Simulation summary

| Compound | Symmetry | System | Method | Remark | Result |
|---|---|---|---|---|---|
| rhombohedral CoCu2PdSc4 | R-3m, rhombohedral | - | r²SCAN | - | V/N 16.9 A^3/atom |
| nickel diantimonide (010) on a CoSn(20-21) substrate | - | - | r²SCAN+rVV10 | - | interfacial work of separation 1.56 J/m2; shortest interatomic distance across the interface 2.41 Å; work function difference (NiSb2 minus CoSn) -0.00146 eV |
| monoclinic Cu2S2Se2SiZn | C2, monoclinic | - | mTASK | - | theoretical widest gap in the density of states around EF 2.072 eV; theoretical gap between the highest occupied and lowest unoccupied levels 2.072 eV |
| (010) monoclinic CdS3Zn2 surface | Cc, monoclinic | 11.7 Å slab | PET-OMat-S (machine-learned potential) | - | γ_surf 0.38 J/m2 |
| hexagonal Co6HfP4 | P-6m2, hexagonal | - | r²SCAN | - | number of electrons in occupied 5d states per Hf atom 3.2; occupied Hf 5d band center relative to the Fermi level -4.08 eV; number of electrons in occupied 3d states per Co atom 7.9; occupied Co 3d band center relative to the Fermi level -2.60 eV; number of electrons in occupied 3p states per P atom 3.7; occupied P 3p band center relative to the Fermi level -5.92 eV |
| monoclinic Ag3As2Se4 | C2/c, monoclinic | - | r²SCAN | - | average Bader volume of Ag 19.8 Å3; average Bader volume of As 21.3 Å3; average Bader volume of Se 26.6 Å3 |
| 2H-S2W | - | rhenium-vacancy pair (ReW–VS) | HSE | the donor level of Re_W is probably too deep | pairing energy (positive = bound) for Fermi energy at the valence band edge 0.08 eV; pairing energy (positive = bound) for Fermi energy at mid-gap 0.70 eV; pairing energy (positive = bound) for Fermi energy at the conduction band edge 1.15 eV; pairing energy (positive = bound) for neutral defects 1.01 eV |
| Si | - | carbon-carbon pair (CSi–CSi) | r²SCAN | - | acceptor ionization energy (0/−1) 0.33 eV; (−1/−2) charge transition level above the VBM 0.73 eV |
| strontium chloride (110)/calcium fluoride (110) heterojunction, fit 2 | - | - | r²SCAN+rVV10 with HSE06 band edges | - | valence band offset (SrCl2 relative to CaF2) 2.74 eV; conduction band offset (SrCl2 relative to CaF2) -0.101 eV |
| monoclinic AsNb3P3Ta | C2, monoclinic | - | PET-OMat-S (machine-learned potential) | - | bulk modulus B0 183 GPa |
| orthorhombic BiGeO5Yb | Pbca, orthorhombic | - | r²SCAN | - | electron density-of-states effective mass 31 m_e; effective conduction band density of states (300 K) 4.3e+21 cm^-3; energy separation to the next conduction band of the same spin 0.00 eV; mh 33 m_e; hole DOS mass mdh 14 m_e; effective density of states in the valence band at 300 K 1.4e+21 cm^-3 |
| MgPdCu2 | P4/mmm | - | r²SCAN | - | average Bader volume of Mg 5.2 Å3; average Bader volume of Pd 19.9 Å3; average Bader volume of Cu 14.6 Å3 |
| rock-salt NiO | - | 300 K | r²SCAN+U | - | 50% thermal conductivity accumulation frequency 83 cm-1; 90% thermal conductivity accumulation frequency 234 cm-1 |
| tetragonal Ba3In2O6 | I4/mmm, tetragonal | magnesium substituting for indium (MgIn) | r²SCAN with HSE06 band edges | - | unpaired electron count at charge 0 1; unpaired electron count at charge -1 0.00 |
| monoclinic BiCl6Ir | C2, monoclinic | - | r²SCAN+rVV10 | - | hole DOS mass mdh 5.3 m_e; effective density of states in the valence band at 300 K 3e+20 cm^-3; E(VB) − E(VB−1) 0.35 eV |
| tetragonal Cs2Lu2SSb2 | I4/mmm, tetragonal | - | r²SCAN+rVV10 | - | Vzz at the Cs nucleus -3.67 ×10²¹ V/m²; cesium electric field gradient (EFG) asymmetry parameter 0.00; magnitude of CQ(Cs) 0.304 MHz; highest nuclear quadrupole resonance frequency of cesium 0.065 MHz; Vzz at the Lu nucleus 16.7 ×10²¹ V/m²; lutetium electric field gradient (EFG) asymmetry parameter 0.97 |